{"formula": "ZnMnGa4Se8", "sg": "C2", "xc": "r2SCAN+rVV10 and PBEsol+U", "wavenumber of the most intense infrared band [cm^-1]": 237, "IR intensity of the most intense mode [km/mol]": 462, "total infrared intensity [km/mol]": 2645, "highest infrared-active longitudinal optical mode frequency [cm^-1]": 272}
{"formula": "SrLaCuTe3", "sg": "Cmcm", "xc": "r2SCAN+rVV10 and r2SCAN", "wavenumber of the most intense infrared band [cm^-1]": 127, "IR intensity of the most intense mode [km/mol]": 373, "total infrared intensity [km/mol]": 1043, "highest infrared-active longitudinal optical mode frequency [cm^-1]": 175}
{"formula": "LaAgO3", "sg": "Pbcm", "xc": "r2SCAN meta-GGA", "wavenumber of the most intense infrared band [cm^-1]": 567, "IR intensity of the most intense mode [km/mol]": 638, "total infrared intensity [km/mol]": 3329, "highest infrared-active longitudinal optical mode frequency [cm^-1]": 648}
{"formula": "Ba2Ga6O11", "sg": "Pnnm", "xc": "r2SCAN meta-GGA", "wavenumber of the most intense infrared band [cm^-1]": 371, "IR intensity of the most intense mode [km/mol]": 830, "total infrared intensity [km/mol]": 11488, "highest infrared-active longitudinal optical mode frequency [cm^-1]": 804}
{"formula": "Bi2MnS4", "sg": "C2/m", "xc": "r2SCAN and PBEsol+U", "wavenumber of the most intense infrared band [cm^-1]": 114, "IR intensity of the most intense mode [km/mol]": 1078, "total infrared intensity [km/mol]": 4761, "highest infrared-active longitudinal optical mode frequency [cm^-1]": 303}
{"formula": "YCu2ScO4", "sg": "P-3m1", "xc": "r2SCAN meta-GGA", "wavenumber of the most intense infrared band [cm^-1]": 348, "IR intensity of the most intense mode [km/mol]": 2109, "total infrared intensity [km/mol]": 5337, "highest infrared-active longitudinal optical mode frequency [cm^-1]": 733}
{"formula": "SrCaSe2", "sg": "R-3m", "xc": "r2SCAN+rVV10 and r2SCAN", "wavenumber of the most intense infrared band [cm^-1]": 170, "IR intensity of the most intense mode [km/mol]": 608, "total infrared intensity [km/mol]": 984, "highest infrared-active longitudinal optical mode frequency [cm^-1]": 255}
{"formula": "AlMoO4", "sg": "Cmmm", "xc": "r2SCAN+U and HSE06", "wavenumber of the most intense infrared band [cm^-1]": 205, "IR intensity of the most intense mode [km/mol]": 2411, "total infrared intensity [km/mol]": 8641, "highest infrared-active longitudinal optical mode frequency [cm^-1]": 891}
{"formula": "TaSeO5", "sg": "P1", "xc": "r2SCAN meta-GGA", "wavenumber of the most intense infrared band [cm^-1]": 571, "IR intensity of the most intense mode [km/mol]": 1813, "total infrared intensity [km/mol]": 8197, "highest infrared-active longitudinal optical mode frequency [cm^-1]": 1001}
{"formula": "Cd2Si2AsP3", "sg": "C2", "xc": "r2SCAN meta-GGA", "wavenumber of the most intense infrared band [cm^-1]": 475, "IR intensity of the most intense mode [km/mol]": 692, "total infrared intensity [km/mol]": 2893, "highest infrared-active longitudinal optical mode frequency [cm^-1]": 497}
{"formula": "CuPSe4", "sg": "C2/c", "xc": "r2SCAN+rVV10 and r2SCAN", "wavenumber of the most intense infrared band [cm^-1]": 461, "IR intensity of the most intense mode [km/mol]": 1115, "total infrared intensity [km/mol]": 1508, "highest infrared-active longitudinal optical mode frequency [cm^-1]": 492}
{"formula": "BaFeF5", "sg": "P2_1/c", "xc": "r2SCAN+U and HSE06", "wavenumber of the most intense infrared band [cm^-1]": 501, "IR intensity of the most intense mode [km/mol]": 204, "total infrared intensity [km/mol]": 2037, "highest infrared-active longitudinal optical mode frequency [cm^-1]": 591}